| Formula | Space group | Method | Remark | Result |
|---|---|---|---|---|
| rhombohedral PbGe₂I₆ | R-3m | r2SCAN+rVV10 | - | mean electron effective mass 0.39 m_e |
| hexagonal Ni₂BiTe | P-6m2 | DFT (r2SCAN) | - | mean Bader basin volume (Ni) 13.0 Å³; mean Bader basin volume (Bi) 23.6 Å³; mean Bader basin volume (Te) 25.1 Å³ |
| hexagonal PtNiGa | P6₃/mmc | DFT (r2SCAN) | doubtful: the average over energy may be far from the value at the Fermi level itself, and can even change the other way | density of states within about 0.2 eV of the Fermi level 0.375 states/eV per atom |
| V4MoRu3 | Pmmm | DFT (r2SCAN) | - | Curie temperature 152 K; mean field temperature 176 K; Curie Weiss temperature 174 K; magnon bandwidth 376 meV |
| AgC6O2N2H5S | P21/c | r2SCAN+D4 | - | formation energy -0.17 eV/atom |
| rhombohedral Na₄Pd₃O₈ | R-3m | DFT (r2SCAN) | - | calculated least direct gap 1.11 eV |
| Zn3As2O6 | Pbam | r2SCAN + spin-orbit coupling | - | valence spin splitting 0.00 meV; valence spin splitting coefficient α 0.00 eV Å; conduction spin splitting 0.00 meV; conduction spin splitting coefficient α 0.00 eV Å |
| triclinic ZnIn₂Te₃S | P1 | r2SCAN+rVV10 | - | bulk modulus 33 GPa |